{"formula": "K3La2USe6", "sg": "C2/m", "xc": "r2SCAN+rVV10", "electron effective mass along b [m_0]": 0.57, "electron m* (∥ a) [m_0]": 0.58, "electron effective mass perpendicular to the ab plane [m_0]": 0.70}
{"formula": "a-Ti–O (33.3 at.% Ti and 66.7 at.% O)", "case": "Al_Ti", "xc": "HSE06", "remark": "this method missed its lab check; a learned potential made the glass", "1σ site-to-site variation in the vertical trap level above EV, charge state change 0 to -1 [eV]": 0.30}
{"formula": "Hf2CoGe2", "sg": "C2/m", "xc": "r2SCAN", "average interband dielectric loss factor ε″ over the 800–2500 nm band": 29}
{"formula": "NbAuLi", "sg": "Cmme, orthorhombic", "case": "at 3 GPa", "xc": "PET-OMat-S (machine-learned potential)", "average volume per atom [Å³ per atom]": 16}